GdMg2 (Fd-3m) was studied in DFT (r2SCAN), where its volume of the unit cell equals 639.4 Å³, its number of atoms in the cell equals 24 and its volume per atom equals 26.64 Å³.

Within SCAN, stannite Cu2ZnSiTe4 (I-42m) is found to have a cell volume V of 417.9 Å³, a number of formula units Z of 2 and a volume per atom of 26.12 Å³.

bcc molybdenum was studied in PW91, where its cell volume V (2 atoms) equals 31.71 Å³ and its volume per atom equals 15.86 Å³.

NiCuRu (P3m1) was studied in DFT-LDA, where its cell volume V (Z = 1) equals 34.81 Å³ and its volume per atom equals 11.60 Å³.

Within PET-OMAD-S+D3(BJ) (machine-learned potential), K4HCl2Br (P2/m) is found to have a cell volume V (Z = 1) of 228.6 Å³ and a volume per atom of 28.57 Å³.

Within DFT (PBEsol), Nb2Ru (I4/mcm) is found to have a conventional cell volume (12 atoms) of 201.9 Å³.

CuGaSSe (P3m1) was studied in PET-MAD-S 1.6 (machine-learned potential), where its unit-cell volume (4 atoms) equals 82.55 Å³.

Within DFT (PBEsol), Na2MnN2 (Ibam) is found to have a volume of the unit cell of 252.0 Å³ and a number of formula units Z of 4.

Within DFT (PBEsol), MoNi8 (I4/mmm) is found to have a unit cell volume (18 atoms) of 194.8 Å³ and a volume per atom of 10.82 Å³.

Within DFT (r2SCAN), orthorhombic lanthanum orthotantalate is found to have a unit-cell volume (24 atoms) of 328.4 Å³ and a volume per atom of 13.69 Å³.

YNi2B2C (I4/mmm) was studied in DFT (PBE), where its unit cell volume equals 130.5 Å³, its number of formula units Z equals 2 and its volume per atom equals 10.88 Å³.

Within DFT (PBEsol), NaInSe2 (I-42d) is found to have a unit cell volume (Z = 4) of 479.1 Å³.

Within DFT (r2SCAN), CsCl-type ScAu is found to have a cell volume V (Z = 1) of 38.70 Å³.

Sr3Ca3Au2Hg2 (Amm2) was studied in DFT (PBEsol), where its cell volume equals 608.5 Å³, its number of formula units Z equals 2 and its volume per atom equals 30.43 Å³.

CdAt3 (C2) was studied in r2SCAN+rVV10, where its unit cell volume equals 702.7 Å³ and its number of formula units Z equals 4.

Within PET-OMat-S (machine-learned potential), Y2Ga3N5 (I4/mmm) is found to have a unit cell volume of 244.1 Å³ and a number of formula units Z of 2.

Within MACE-MPA-0 (machine-learned potential), CoNi3 (R-3m) is found to have a volume of the unit cell (hexagonal axes, Z = 3) of 131.3 Å³.

Within DFT (r2SCAN), Ti4V5 (I4/mmm) is found to have a cell volume V of 269.3 Å³ and a number of formula units Z of 2.

Within DFT (r2SCAN), KCo2Zn9 (P6/mmm) is found to have a volume of the conventional unit cell of 207.9 Å³, a number of atoms in the cell of 12 and a volume per atom of 17.33 Å³.

Ni4InSn6 (I-42m) was studied in DFT (r2SCAN), where its unit cell volume equals 429.1 Å³ and its number of atoms in the cell equals 22.

NaAg4As2 (R-3m) was studied in SevenNet-0 (machine-learned potential), where its unit cell volume (hexagonal axes, 21 atoms) equals 437.3 Å³.

Within r2SCAN+rVV10, Ti2TaAl5 (Pmmm) is found to have a unit cell volume (8 atoms) of 126.5 Å³.

Within DFT (PBEsol), PbSi7 (Cm) is found to have a unit cell volume (Z = 2) of 351.8 Å³.

ZrCl4 (P2/c) was studied in DFT-LDA, where its unit cell volume (10 atoms) equals 244.3 Å³.

La2ScGaO6 (C2/m) was studied in hybrid DFT (HSE06), where its unit cell volume (Z = 2) equals 249.3 Å³.

Ca3Pd2Sn4 (C2/m) was studied in DFT (r2SCAN), where its cell volume V (18 atoms) equals 454.5 Å³ and its volume per atom equals 25.25 Å³.

Mn5Ni7 (Cmmm) was studied in DFT (r2SCAN), where its volume of the unit cell equals 289.1 Å³, its number of atoms in the cell equals 24 and its volume per atom equals 12.05 Å³.

Within DFT-LDA, VNi3 (Fmmm) is found to have a cell volume V of 167.5 Å³ and a number of formula units Z of 4.

YRhSi2 (Cmcm) was studied in DFT (r2SCAN), where its volume of the unit cell (16 atoms) equals 282.7 Å³ and its volume per atom equals 17.67 Å³.

FeSi-type osmium monosilicide was studied in DFT (r2SCAN), where its cell volume V equals 108.2 Å³ and its number of formula units Z equals 4.

Within DFT (PBE), Pt2CuAl6 (P-3m1) is found to have a unit cell volume (Z = 1) of 154.4 Å³ and a volume per atom of 17.16 Å³.

Within DFT (PBE), PdIn (P-6m2) is found to have a conventional cell volume of 37.69 Å³ and a number of formula units Z of 1.